r2SCAN run on Ti₄N₅ [I4/m] finished: minimum over directions of the phonon-limited resistivity ρ at 300 K (r2SCAN, with SOC correction if any) = 63.69 uOhm cm